First-principles data

compound	symmetry	theory	remark	result
KF	Fm3̄m	DFT (PBE)	-	unit-cell volume (Z = 4) 159.4 Å³
ZnTiCSe	Pmm2	DFT (PBE)	-	unit-cell volume 70.74 Å³; number of atoms in the cell 4
La2SnO5	Pnma	hybrid DFT (HSE06)	-	unit-cell volume (32 atoms) 521.0 Å³
TaTi4Pt3	Cmmm	MACE-MPA-0 (machine-learned potential)	doubtful: it relaxed to a cell whose proportions differ from the given one's by over 8%	unit-cell volume 257.5 Å³; number of formula units Z 2
Sr₄Te₃S	P2/c	r2SCAN+rVV10	-	unit-cell volume 552.2 Å³; number of atoms in the cell 16
PtCu2Zn	Pmmn	DFT (r2SCAN)	-	unit-cell volume (8 atoms) 103.4 Å³
B₂SeS	P3m1	rev-vdW-DF2	-	unit-cell volume 120.2 Å³; number of atoms in the cell 8; volume per atom 15.02 Å³
cubic GaSb	-	DFT (LDA)	-	unit-cell volume 222.1 Å³; number of formula units Z 4
YAgGa₆	P4/mmm	DFT (r2SCAN)	-	unit-cell volume (Z = 1) 152.9 Å³
CdPbS₂	P4̄m2	DFT (r2SCAN)	-	unit-cell volume (4 atoms) 120.5 Å³; volume per atom 30.12 Å³
TaNi₈	I4/mmm	DFT (PBE)	-	unit-cell volume (Z = 2) 207.5 Å³
CoAu₂In₃	P3m1	DFT (PBEsol)	-	unit-cell volume (6 atoms) 115.8 Å³
PbSiF6	R-3	DFT (r2SCAN)	-	unit-cell volume (hexagonal axes) 287.3 Å³; number of formula units Z 3
PtSSe	R3̄m	optB88-vdW	-	unit-cell volume (hexagonal axes, Z = 6) 376.1 Å³
rock salt AgCl	Fm3̄m	DFT (PBEsol)	-	unit-cell volume (Z = 4) 161.4 Å³
Ag₃VTe₄	P4̄3m	DFT (PBEsol)	-	unit-cell volume (Z = 1) 250.1 Å³
RuCo₄Si₁₀	C2/m	WC	-	unit-cell volume (Z = 2) 390.8 Å³; volume per atom 13.03 Å³
Cd2ZnN2	I4/mmm	DFT (PBEsol)	-	unit-cell volume (10 atoms) 144.7 Å³
GdRuBe4	P-6m2	DFT (r2SCAN)	-	unit-cell volume 78.84 Å³; number of atoms in the cell 6; volume per atom 13.14 Å³
Ta₂Ni₃	P4/nmm	DFT (PBEsol)	-	unit-cell volume (10 atoms) 132.9 Å³
In₂SeS	P3m1	PBE+D3(BJ)	-	unit-cell volume 221.6 Å³; number of formula units Z 2
MnZn₃	Pm3̄m	SevenNet-0 (machine-learned potential)	not the ground state	unit-cell volume (4 atoms) 55.24 Å³
SrGeSi₅N₈	Cm	hybrid DFT (HSE06)	-	unit-cell volume (Z = 2) 360.9 Å³
Ca₄SSe₃	Cmmm	PET-OMat-S (machine-learned potential)	-	unit-cell volume (16 atoms) 411.4 Å³; volume per atom 25.71 Å³